First-principles data

Rb2MoBr5I (space group I4mm)
functional: r2SCAN meta-GGA
conventional cell volume: 628.8 Å³
number of atoms in the cell: 18

SnB2TiO6 (space group R-3)
functional: HSE06 hybrid DFT
conventional cell volume (hexagonal axes, Z = 3): 335.5 Å³